Computed values

NaH2AsO4·H2O (space group #11) by r²SCAN+rVV10 and r²SCAN => electron polaron coupling constant α 2.78, polaronic binding energy of a conduction electron 184 meV, polaron mass for electrons 0.97 mₑ, Fröhlich α (holes) 10.7, mean LO phonon frequency ωLO 64 meV
InSbS4 (space group #10) by r²SCAN+rVV10 and r²SCAN => electron polaron coupling constant α 0.862, polaronic binding energy of a conduction electron 30 meV, polaron mass for electrons 0.65 mₑ, Fröhlich α (holes) 1.16, hole polaron binding energy 41 meV, effective mass of the hole polaron 1.1 mₑ
Sr2CaAlO4F (space group #69) by r²SCAN => electron polaron coupling constant α 2.64, polaronic binding energy of a conduction electron 150 meV, polaron mass for electrons 0.74 mₑ, mean LO phonon frequency ωLO 55 meV
MgAl2Se4 (space group #121) by r²SCAN+rVV10 and r²SCAN => electron polaron coupling constant α 0.547, polaronic binding energy of a conduction electron 24 meV, polaron mass for electrons 0.24 mₑ, Fröhlich α (holes) 1.41, hole polaron binding energy 61 meV, effective mass of the hole polaron 1.4 mₑ
BiOS (space group #139) by r²SCAN+rVV10 and r²SCAN => electron polaron coupling constant α 1.15, polaronic binding energy of a conduction electron 45 meV, Fröhlich α (holes) 1.42, hole polaron binding energy 57 meV, mean LO phonon frequency ωLO 39 meV
KNaSnF6 (space group Pna21) by r²SCAN => electron polaron coupling constant α 5.32, polaronic binding energy of a conduction electron 215 meV, polaron mass for electrons 3.3 mₑ, mean LO phonon frequency ωLO 37 meV
K4HgP2 (space group #166) by r²SCAN+rVV10 and r²SCAN => electron polaron coupling constant α 1.32, polaronic binding energy of a conduction electron 30 meV, polaron mass for electrons 0.39 mₑ, Fröhlich α (holes) 4.25, hole polaron binding energy 101 meV, mean LO phonon frequency ωLO 22 meV
MgZn2WN4 (space group #121) by r²SCAN => electron polaron coupling constant α 0.996, polaronic binding energy of a conduction electron 73 meV, polaron mass for electrons 0.83 mₑ, mean LO phonon frequency ωLO 73 meV
Ca2Ta2O7 (calcium pyrotantalate) (space group #12) by r²SCAN => electron polaron coupling constant α 5.89, Fröhlich α (holes) 4.21, hole polaron binding energy 309 meV, mean LO phonon frequency ωLO 69 meV
ZrO(SeO4) (space group #15) by r²SCAN => electron polaron coupling constant α 4.19, polaronic binding energy of a conduction electron 248 meV, mean LO phonon frequency ωLO 54 meV
Ca4Ta2O9 (space group #14) by r²SCAN => electron polaron coupling constant α 3.37, polaronic binding energy of a conduction electron 244 meV, mean LO phonon frequency ωLO 69 meV
praseodymium stannate pyrochlore by r²SCAN => electron polaron coupling constant α 1.60, polaronic binding energy of a conduction electron 100 meV, polaron mass for electrons 0.46 mₑ, Fröhlich α (holes) 3.51, hole polaron binding energy 226 meV, effective mass of the hole polaron 4.5 mₑ